{"formula": "HgCd2Te2Se", "sg": "Cm, #8", "xc": "r²SCAN+rVV10", "total magnetic moment [μB per formula unit]": 0.00}
{"formula": "Na2NiFeF7", "sg": "Imma", "xc": "r²SCAN+U", "total magnetic moment [μB per formula unit]": 3.00}
{"formula": "CsCuIrCl6", "sg": "P312", "xc": "HLE17", "remark": "another spin order may be lower", "total magnetic moment [μB per formula unit]": 1.00}
{"formula": "Nb12Mn12Ge3Si5B4", "sg": "P-6, #174", "xc": "DFT-r2SCAN", "total magnetic moment [μB per formula unit]": 0.00}